First-principles data

Co1 O14 S2 Te2 Y2(001) (space group P1̄), Y-terminated, with O beneath
functional: r2SCAN+U
lowest empty surface level below the bottom of the conduction band: 0.35 eV
azimuthally averaged tensile surface stress: 0.8 N/m

tetragonal yttrium oxyfluoride(100), terminated by half a plane of YOF, with YOF beneath
functional: DFT-r2SCAN
lowest empty surface level below the bottom of the conduction band: 0.83 eV
azimuthally averaged tensile surface stress: 1.4 N/m

Ba2 O18 Ru7(010) (space group P1̄), terminated by half a plane of RuO₂, with O beneath
functional: DFT-r2SCAN
lowest empty surface level below the bottom of the conduction band: 0.11 eV
azimuthally averaged tensile surface stress: -0.2 N/m

As1 N1 Sr3(100) (space group Pnma), terminated by 2 Sr, with As beneath
functional: r2SCAN+rVV10
remark: The ionisation energy lies outside the usual range, so it may be wrong
lowest empty surface level below the bottom of the conduction band: 0.87 eV
azimuthally averaged tensile surface stress: 0.8 N/m